Calculated properties

compound; symmetry; system; functional; remark; result
Zn4Au3La2Ge; P-4m2; -; r²SCAN; -; states at Fermi level with spin-orbit coupling 0.60 per eV per atom
Pa2PrO6; P-3m1; -; r²SCAN; -; formation energy -3.90 eV/atom
ordered Na0.5Li0.5NbO2; P-3m1; T = 300 K; r²SCAN; -; "median free path (heat carriers) 25 nm; median speed (heat carriers) 4.2 km/s; median lifetime (heat carriers) 5.8 ps"
Ga8Te3Se5; Pm; Cl substituting for Te (site 1 of 3), 1 in 6; HSE06+D3(BJ); -; theoretical gap between filled and empty levels 0.000 eV
AlAcLi2S4; Ama2; -; r²SCAN; -; "depth of absorption at 30.4 nm by TDDFT 191.4 nm; depth of absorption at 58.4 nm by TDDFT 13.5 nm; reflectance at 30.4 nm by TDDFT 0.25 %; reflectance at 58.4 nm by TDDFT 7 %"
AlGa2Pd2Ba; Cmcm; -; r²SCAN; -; "plasma frequency 3.53 eV; rms Fermi velocity 4.74 ×10⁵ m/s; resistivity times mean free path 20.1 ×10⁻¹⁶ Ω m²; lowest plasma frequency 3.30 eV; highest plasma frequency 3.65 eV; resistivity times mean free path along best axis 15.8 ×10⁻¹⁶ Ω m²"
α-CF4; -; -; DD-PBE0; -; theoretical band gap 17.26 eV
Ba13Sn8Si6As22; I-42m; Sm on Sn's site; r2SCAN+rVV10 with HSE06 band edges; 4f levels left out; "transition level above valence band (+1/0) 0.85 eV; transition level below conduction band (+1/0) 0.33 eV; transition level above valence band (0/-1) 1.00 eV; transition level below conduction band (0/-1) 0.18 eV"
VTiInCl6; C2/c; -; r2SCAN+U+rVV10; -; "mean spins with what they induce (Ti) 1 μB; mean spins with what they induce (V) 3 μB"
amorphous Si0.75Ca0.25O0.683N0.711; -; -; r2SCAN+rVV10; "a learned potential made the glass; this method failed its lab check; its conductivities tend to be low"; "Allen-Feldman thermal conductivity at 300 K 0.967 W/(m K); thermal diffusivity at 300 K 0.489 mm²/s"
NaClO2·3H2O; P-1; -; r2SCAN+rVV10; -; "shear modulus 8.5 GPa; Young's modulus 22.2 GPa; Poisson ratio 0.30; density 1.85 g/cm³; hydrostatic bulk modulus 16.0 GPa; universal anisotropy index 1.1"
GeNb2O6; C2/c; n-type carriers; r2SCAN + SOC; -; "Seebeck coefficient at 600 K (doping 1e+18 per cm³) -752 μV/K; Seebeck coefficient at 600 K (doping 1e+19 per cm³) -554 μV/K; Seebeck coefficient at 600 K (doping 1e+20 per cm³) -356 μV/K; Seebeck coefficient at 600 K (doping 1e+21 per cm³) -165 μV/K"
ZrTeS; P3m1; -; r2SCAN+rVV10; -; formation energy -1.42 eV/atom
Ca5Ba7; C2/m; -; r²SCAN; -; "nearest neighbours (Ca–Ca) 3.93 Å; nearest neighbours (Ba–Ca) 4.11 Å; nearest neighbours (Ba–Ba) 4.16 Å"
ZnPSeS2; C2/m; -; r2SCAN+rVV10 shifted to the HSE06 gap; -; "refractive index at long wavelengths 2.57; electronic permittivity 6.62; refractive index at 589 nm 2.72; birefringence at long wavelengths 0.382; birefringence at 589 nm 0.467; Abbe number 14"
Al2Zn3; Fddd; -; r²SCAN; -; "absorption of a small sphere in water (400 to 700 nm) 3.7 μm²/μm³; absorption of a small sphere in water (700 to 1350 nm) 2.6 μm²/μm³"
Mg2CdSeS2; Cmc21; (310) surface, ending in MgCdSeS over MgS, from the bulk band edges; HSE; -; surface ionization energy 7.01 eV
2D heterostructure PtSe2/PtSeTe; -; -; HSE06 with r2SCAN's spin-orbit shift; -; "theoretical lower sheet's gap 1.13 eV; theoretical upper sheet's gap 1.74 eV"
MnMg3N3; Cmcm; -; r²SCAN; -; "mean field temperature 90 K; Curie Weiss temperature -125 K; magnon bandwidth 29 meV; fastest magnon speed 13 km/s"
ordered Sc2Si0.5Ge0.5Te; P2/m; -; r²SCAN; -; density of states within about 0.2 eV of the Fermi level 0.139 states/eV per atom
Rb2AgVBr6; C2/m; -; r2SCAN+U+rVV10; -; mean spins with what they induce (V) 2 μB
Rh5VHf6; Pmmn; -; r²SCAN; -; "magnetisation 0.14 T; spin polarisation at Fermi level -23 %"
C20H20F6PS12; P1; -; r2SCAN+rVV10; -; "unscreened plasma energy of free electrons 0.68 eV; least unscreened plasma energy over polarisations 0.03 eV; lowest plasmon 0.59 eV; interband onset 2.77 eV; width of clear window above plasmon 2.17 eV; sunlight absorbed by an opaque piece 87 %"
Zn3YCa; Cmcm; -; r²SCAN; -; "nearest neighbours (Zn–Zn) 2.51 Å; nearest neighbours (Ca–Zn) 3.09 Å; nearest neighbours (Y–Zn) 3.11 Å"